compound	space group	method	lowest optical phonon at the zone centre (negative if imaginary) [cm⁻¹]
rhombohedral ZrSiC$_{2}$	#160	PET-MAD-S 1.6+D3(BJ) (machine-learned potential)	154.0
NaGe3	Pm-3m	PBEsol	-63.87